With r²SCAN, we obtain for Al2 Au7 In1 (space group I4/mmm, #139) a unit cell volume of 367.6 Å³ and a number of formula units Z of 2.
Calculations on Ag1 Au6 Ti1 (space group C2/m, #12) with PBEsol yield a volume of the conventional unit cell (Z = 2) of 266.9 Å³ and a volume per atom of 16.68 Å³.
Calculations on ordered Ta0.5Nb0.5C (space group R-3m, #166) with PBEsol yield a cell volume (hexagonal axes) of 131.9 Å³, a number of atoms in the cell of 12 and a volume per atom of 10.99 Å³.
With PET-MAD-S 1.6+D3(BJ) (machine-learned potential), we obtain for In2Al5Sb6As (space group R3m) a cell volume V (hexagonal axes, 42 atoms) of 1241 Å³ and a volume per atom of 29.55 Å³.
Calculations on ThCr2Si2-type BaRu2As2 with r²SCAN yield a volume of the unit cell of 214.8 Å³, a number of formula units Z of 2 and a volume per atom of 21.48 Å³.
With EAM (force field), we obtain for Co1 Fe1 Ni1 Pt1 (space group P4/mmm, #123) a unit cell volume of 94.91 Å³, a number of formula units Z of 2 and a volume per atom of 11.86 Å³.
Calculations on Li2 Mg1 Si1 (space group P-43m, #215) with HSE06 yield a unit-cell volume (16 atoms) of 254.4 Å³ and a volume per atom of 15.90 Å³.
Calculations on Ni7 P4 (space group P-6m2, #187) with r²SCAN yield a volume of the conventional unit cell (Z = 1) of 129.7 Å³.
Calculations on Ga1 In3 P4 (space group P-43m, #215) with PBEsol yield a volume of the conventional unit cell of 192.1 Å³, a number of formula units Z of 1 and a volume per atom of 24.01 Å³.
Calculations on La2Y3LuO9 (space group P3m1) with HSE06 yield a unit-cell volume of 214.6 Å³, a number of formula units Z of 1 and a volume per atom of 14.31 Å³.
With PET-OMAD-S (machine-learned potential), we obtain for B1 Ga2 P3 (space group P3m1, #156) a cell volume V (6 atoms) of 102.5 Å³.
Calculations on CsRbLi2Se2 (space group P4mm) with r2SCAN+D3(BJ)-ATM yield a cell volume V of 164.0 Å³ and a number of formula units Z of 1.